According to r²SCAN with HSE06 band edges, an O vacancy defect (Vac_{O}) in ordered Cd0.2Zn0.8O in I-4m2, No. 119 (4f site at (0, 0.5, 0.06), at the chemical potential limit giving the lowest defect formation energy) (remark: further charges may be stable) has a defect formation energy ΔHD,q (q = +2, EF = EV) of -1.63 eV and a defect formation energy ΔHD,q (q = 0, EF = EV) of 0.45 eV.